Ti2S2SeTe (space group P3m1)
functional: DFT (LDA)
lowest zone-centre optic mode frequency (negative when imaginary): 38.39 cm⁻¹

zirconium palladium arsenide Zr3Pd4As4 (space group I-42m), using the Zr3Pd4Sb4 cell parameters
functional: DFT-r2SCAN
lowest zone-centre optic mode frequency (negative when imaginary): 80.59 cm⁻¹

SrRu2O6 (space group P-31m), -3% biaxial strain in the (0001) plane
functional: DFT-PBEsol
lowest zone-centre optic mode frequency (negative when imaginary): 111.8 cm⁻¹

GePb3C3Sn (space group R3m)
functional: DFT-r2SCAN
lowest zone-centre optic mode frequency (negative when imaginary): 28.05 cm⁻¹

potassium cadmium indium chloride KCdInCl6 (space group P312)
functional: PET-MAD-S 1.6+D3(BJ) (machine-learned potential)
lowest zone-centre optic mode frequency (negative when imaginary): 48.90 cm⁻¹

GeSi5C2 (space group P3m1)
functional: MACE-MPA-0 (machine-learned potential)
lowest zone-centre optic mode frequency (negative when imaginary): 79.01 cm⁻¹

A15 V3Ge (space group Pm-3n), uniaxially strained by -1% along [001]
functional: PET-OMAD-S (machine-learned potential)
lowest zone-centre optic mode frequency (negative when imaginary): 136.6 cm⁻¹

MgZn3SeTe2S (space group Pm)
functional: DFT-r2SCAN
lowest zone-centre optic mode frequency (negative when imaginary): 43.59 cm⁻¹

hafnium tin selenide HfSn2Se6 (space group C2/m)
functional: r2SCAN+rVV10
lowest zone-centre optic mode frequency (negative when imaginary): 28.20 cm⁻¹

palladium platinum tin sulfide PdPtSn2S8 (space group P-1), biaxially strained by +2.4% in the (100) plane
functional: PET-MAD-S 1.6+D3(BJ) (machine-learned potential)
lowest zone-centre optic mode frequency (negative when imaginary): 78.72 cm⁻¹

BaPb2 (space group P-3m1)
functional: MACE-MPA-0 (machine-learned potential)
lowest zone-centre optic mode frequency (negative when imaginary): 75.87 cm⁻¹

TiPd7 intermetallic (space group I4/mmm), (100) biaxial strain, ε∥ = +2.4%, ε⊥ = 0
functional: EAM (force field)
lowest zone-centre optic mode frequency (negative when imaginary): 67.85 cm⁻¹